First-principles data

crystal, space group, method, bulk modulus [GPa]
NbVO2, "R-3m, no. 166", GGA-PBE, 246
ScCu2, "I4/mmm, no. 139", PET-MAD-S 1.6 (machine-learned potential), 100
ordered Rb0.5Na1.5PdC2, "P2_1/m, no. 11", r2SCAN+rVV10, 45
ordered Zr0.5Ti0.5N, "P4/mmm, no. 123", PET-OMAD-S (machine-learned potential), 256
RbBSe3, "P2_1/c, no. 14", r2SCAN+rVV10, 19
ordered TlAlS0.5Se1.5, "P3m1, no. 156", PET-OMAD-S+D3(BJ) (machine-learned potential), 41
ordered Hf0.5Ti0.5C, "P4/mmm, no. 123", PET-OMat-S (machine-learned potential), 233
Nb2ZrTiN4, P4mm, GGA-PBEsol, 302